1. β-Tl4CrI6: r²SCAN+U+rVV10 ΔEf -0.69 eV/atom